Formula & Space group & Method & Result \\
\hline
La2Al2Ge & Cmcm & r²SCAN & volume of the unit cell 517.8 Å³; number of formula units Z 4; volume per atom 25.89 Å³ \\
NiPt$_{2}$Ta & #119 & rev-vdW-DF2 & volume of the unit cell (Z = 2) 117.1 Å³; volume per atom 14.64 Å³ \\